First-principles data

r²SCAN run on zirconium vanadium arsenide (ZrVAs) [Pnma, orthorhombic] finished: N(EF) = 0.26 per eV per atom
r²SCAN+rVV10 run on amorphous Ta2O5–HfO2–Al2O3 (70.2 mol% Ta2O5, 24.6 mol% HfO2, 5.3 mol% Al2O3) (remark: a learned potential made the glass) finished: volumetric mass density = 7.38 g/cm3
r²SCAN with HSE06 band edges run on largely disordered Hf3La on an a-HfO2 substrate, with 4.5 O/nm² at the interface (remark: a learned potential made the glass; doubtful) finished: p-type SBH = 4.675 eV
r²SCAN run on Mo-Ni-Ir compound Mo2NiIr [Pmm2, orthorhombic] finished: magnitude of ms(Ni) with SOC = 0.14 Bohr magnetons, net μ_spin (SOC) = 0.13 μB per formula unit
revPBE run on strontianite (SrCO3) [Pnma, orthorhombic] finished: B0 = 50 GPa [expt.: bulk modulus 58 GPa (strontianite, isothermal, pressure derivative assumed 4, DAC compression)]
GGA-PBEsol run on ThNiCuSi2 [I-4m2] finished: crystal density = 8.63 g/cm3, DOS at EF = 0.36 per eV per atom
r²SCAN run on Y-Au-In compound Y2Au2In3 [C2/m, monoclinic] finished: number of electrons in occupied 5p states per In atom = 2.4, DOS-weighted average of E − EF over occupied In 5p states = -3.07 eV
r²SCAN+rVV10 run on CaAl2Si2-type BaCd2As2, 300 K finished: median free path of the heat carriers = 56 nm, median speed of heat-carrying phonons = 1.9 km s⁻¹, median phonon lifetime (heat-carrying modes) = 29 ps
rVV10 run on PtS2Cl6 [P-1], at 6 GPa finished: lowest zone-center optical phonon frequency (negative if imaginary) = 70.44 1/cm
r²SCAN+rVV10 run on copper bromide (Cu2Br13) [P-1, triclinic] finished: number of electrons in occupied 3d states per Cu atom = 9.6, centroid of the occupied Cu 3d PDOS (E_VBM = 0) = -1.82 eV, number of electrons in occupied 4p states per Br atom = 5.1, centroid of the occupied Br 4p PDOS (E_VBM = 0) = -2.68 eV
HSE06+D3(BJ) run on SnH2F2 [P21], sheet, 2 layers finished: calculated energy gap = 5.02 eV
r²SCAN run on Sb2O5 [C2/c, monoclinic] finished: position of the strongest Raman peak = 432 1/cm, percentage of the total Raman spectral area in the strongest line = 39, Raman scattering efficiency of the most intense mode = 540 ×10⁻⁹ per cm per sr, total Raman efficiency S_tot = 1400 ×10⁻⁹ per cm per sr, average electronic contribution to the dielectric constant = 4.55